DFT results

When Mg3HgTe4 (space group P-43m) is calculated with r²SCAN, the relative mass loss Δm/m_0 for the first Mg removal step is 4.7 %.